Calculated properties

Within r2SCAN, WIrNiSi3 [Pmm2] is found to have a unit cell volume of 90.64 Å³ and a number of atoms in the cell of 6.